Crystal & Symmetry & System & Method & Result \\
\hline
Bi1 Br1 Nd1 O4 Sb1 & I4/mmm & lattice parameters set to NdBiSbO$_{4}$I values & GGA-PBEsol & average nearest-neighbour interatomic distance 2.365 Å; average distance from the Br site to its 20 nearest neighbors 3.703 Å \\
CaCdPH & R-3m & on the lattice of CaZnPH & GGA-PBEsol & average nearest-neighbour interatomic distance 2.189 Å; average distance from the Cd site to the atoms in its nearest-neighbour shell 1.862 Å \\
BiSeBr (bismuth selenide bromide) & P6$_{3}$mc & under biaxial strain of +2.25% in the (0001) plane, other dimensions fixed & HSE06+D3 & average nearest-neighbour interatomic distance 2.924 Å; shortest Bi–neighbor distance in the first coordination shell 2.851 Å; longest Bi–neighbour distance in the first coordination sphere 3.070 Å \\
AgGaTe$_{2}$ (silver gallium ditelluride) & R$\bar{3}$m & lattice parameters set to InGaTe$_{2}$ values & r²SCAN & average nearest-neighbour interatomic distance 3.005 Å; average distance from the Ag site to its 6 nearest neighbors 3.075 Å \\
CrB-type YGe (100) & Cmcm & 8.5-Å-thick slab & r²SCAN & average nearest-neighbour interatomic distance 2.788 Å; slab thickness between the outermost nuclei 6.496 Å; smallest interatomic separation 2.531 Å \\
Al6PAs4Sb & Pmm2 & on the lattice of Ga6PAs4Sb & r²SCAN & average nearest-neighbour interatomic distance 2.457 Å; average distance from the Al site to its 4 nearest neighbors 2.473 Å \\
Al3 Co1 Rh1 Ru1 (11$\bar{2}$0) & P3m1 & 6.2-Å-thick slab & r²SCAN & average nearest-neighbour interatomic distance 2.492 Å; slab thickness between the outermost nuclei 4.209 Å; smallest interatomic separation 2.438 Å \\
Li1 Ru1 Si1 Ta1 (110) & F$\bar{4}$3m & 6.4-Å-thick slab & r²SCAN & average nearest-neighbour interatomic distance 2.506 Å; slab thickness between the outermost nuclei 6.416 Å; smallest interatomic separation 2.442 Å \\